orthorhombic Y₂Se₅ (Cmcm)
functional: r²SCAN+rVV10
volume of the unit cell (28 atoms): 641.8 Å³

A15 Nb₃Pb
functional: B3LYP
unit cell volume (Z = 2): 157.2 Å³
volume per atom: 19.65 Å³

defect chalcopyrite HgGa2Se4 (I-4)
functional: PBEsol
volume of the unit cell: 356.6 Å³
number of formula units Z: 2

orthorhombic Sc₃InAl₂N₆ (Pmmm)
functional: N12
conventional cell volume: 124.4 Å³
number of atoms in the cell: 12

tetragonal Ti₄Ru₃Cu₂ (I4/mmm)
functional: PBE
unit cell volume (Z = 2): 256.3 Å³
volume per atom: 14.24 Å³

Hg2SeTe (P3m1)
functional: r²SCAN
cell volume V: 130.2 Å³
number of formula units Z: 1

monoclinic Y₇Co₆Al₅ (C2/m)
functional: r²SCAN
unit cell volume: 1377 Å³
number of formula units Z: 4

tetragonal Pb₄CdS₅ (I4/mmm)
functional: MACE-MPA-0 (machine-learned potential)
volume of the conventional unit cell: 525.6 Å³
number of formula units Z: 2

KNbSe2 (P63/mmc)
functional: HSE06
conventional cell volume: 180.8 Å³
number of atoms in the cell: 8

Pb2Hg3Te5 (I-4m2)
functional: PET-OMat-S+D3(BJ) (machine-learned potential)
volume of the unit cell (20 atoms): 797.6 Å³

tetragonal Cs₂FI (P4/mbm)
functional: PET-MAD-S 1.6 (machine-learned potential)
unit cell volume (Z = 2): 327.0 Å³

rhombohedral InGa₄PAs₄ (R3m)
functional: r²SCAN
unit cell volume (hexagonal axes): 700.1 Å³
number of atoms in the cell: 30
volume per atom: 23.34 Å³

triclinic Hg₇InS₆Cl₅ (P1̄)
functional: PBEsol
volume of the unit cell: 959.1 Å³
number of atoms in the cell: 38

trigonal Cd₆SSe₅ (P3m1)
functional: PBE
volume of the conventional unit cell: 347.4 Å³
number of formula units Z: 1
volume per atom: 28.95 Å³

monoclinic CsIn₅Br₆ (C2/m)
functional: r²SCAN+rVV10
conventional cell volume (24 atoms): 863.8 Å³
volume per atom: 35.99 Å³

hexagonal MnCo₃ (P6₃/mmc)
functional: MEAM (force field)
unit cell volume: 89.28 Å³
number of formula units Z: 2